DFT results

crystal & symmetry & case & experimental value & functional & result \\
\hline
V$_2$RbCsN$_4$ & F$\bar{4}$3m, no. 216 & uniaxial ε_[110] = +2%, ε$_⊥$ = 0 & - & DD-RSH-CAM & calculated direct band gap 1.327 eV \\
InGa2AlAs4 & Pmm2 & +1.6% biaxial strain in the (001) plane & - & WC & calculated direct band gap 0.256 eV \\
chalcopyrite ZnGeN$_2$ & - & - & ZnGeN2 (Pna21): band gap = 3.2 eV & SOGGA & calculated direct band gap 1.617 eV \\
AlGa3N3P & Cm & - & - & HSE06 & calculated direct band gap 0.549 eV \\
RbBeF3 & P212121 & - & - & PBEsol & calculated direct band gap 6.940 eV \\
hexachlorobenzene (C$_6$Cl$_6$) & - & biaxially strained by -0.5% in the (100) plane & - & r²SCAN+D3(BJ) & calculated direct band gap 3.637 eV \\
Al$_4$AsSb$_3$ & R3m, no. 160 & - & - & HSEsol+SOC & calculated direct band gap 0.810 eV \\
SnSSe & C2/m & - & - & r²SCAN+D3(BJ)-ATM & calculated direct band gap 1.260 eV \\
Mg$_3$BN$_3$ & P4/mmm, no. 123 & biaxially strained by +1.6% in the (001) plane & - & MN12-SX & calculated direct band gap 1.397 eV \\
PtS$_2$ & P6$_3$mc, no. 186 & - & - & HSE06 & calculated direct band gap 1.927 eV; hole effective mass (harmonic mean over directions) 1.348 mₑ \\
C6H9N3S2 & P21 & - & - & PBEsol+D3(BJ) & calculated direct band gap 1.723 eV \\
CrCu$_2$Se$_4$ & P$\bar{4}$2m, no. 111 & - & - & HSE06 & calculated direct band gap 0.943 eV \\
Sn$_2$ZrN$_4$ & R3m, no. 160 & - & - & rVV10 & calculated direct band gap 0.939 eV \\
HfO2 & Pmn21 & (100) surface, 8.5 Å film & bulk HfO2 (phase not stated): smallest direct gap = 5.9 eV & HSE06 & calculated direct band gap 4.458 eV \\
AgYSrSe$_3$ & Cmcm, no. 63 & +1.5% biaxial strain in (100), no Poisson relaxation & - & HSE06 & calculated direct band gap 2.447 eV \\
Zn$_5$Cd$_2$BeS$_8$ & R3m, no. 160 & - & - & HSE06 & calculated direct band gap 2.712 eV \\